Simulation summary

Crystal & Space group & Functional & zz component of the Ba electric-field-gradient tensor in its principal axis system [×10²¹ V/m²] & η of the EFG at Ba & abs(C$_Q$) for Ba [MHz] & Highest-frequency Ba NQR line [MHz] \\
\hline
BaNi$_3$ & #194 & r2SCAN & -15.9 & 0.00 & 90.8 & 45.4 \\